Simulation summary

Task: estimate the DFT-PBE result for CaGe2Mn2 (#139) (species: N2).
Answer: exothermicity of the N2 uptake reaction 1.90 eV per molecule and first-step N2 uptake by mass 1.6 %